Calculated properties

| formula | symmetry | functional | result |
|---|---|---|---|
| Mg2ScSbO6 | R3 | DFT (r2SCAN) | refractive indices for light polarised (across c) 1.922; refractive indices for light polarised (along c) 1.909 |
| β-cuprous aluminum tetrachloride | - | r2SCAN and r2SCAN+rVV10 | refractive indices for light polarised (along a) 1.746; refractive indices for light polarised (along b) 1.711; refractive indices for light polarised (along c) 1.747 |
| ordered CuGa0.75Al0.25Se2 | P1, #1 | DFT (r2SCAN) | refractive indices for light polarised (at θ = 83° from z and φ = −175° from x) 2.959; refractive indices for light polarised (at θ = 22° from z and φ = 77° from x) 2.959; refractive indices for light polarised (at θ = 70° from z and φ = −83° from x) 2.968 |
| Ba2AgCuS2F2 | P-4m2, #115 | DFT (r2SCAN) | refractive indices for light polarised (across c) 2.286; refractive indices for light polarised (along c) 2.008 |